X2-Lu2SiO5 by r2SCAN → formation energy -3.62 eV atom⁻¹
rhombohedral CrCl3 (R-3) by r²SCAN+U+rVV10 → basal-plane hole effective mass 2.6 m0, mh* along c 7.9 m0
SbGaO3 (Cm) by DSH → calculated energy gap 4.52 eV
titanium manganese germanide TiMnGe (P-62m) by revTPSS → density 7.25 g/cm^3, electronic DOS g(EF) 0.39 per eV per atom